Calculated properties

When Y8Nb4Ir16GaSi11 (Imm2) is calculated with r2SCAN+D3(BJ)-ATM, the density of states within about 0.4 eV of the Fermi energy is 0.544 states/eV per atom.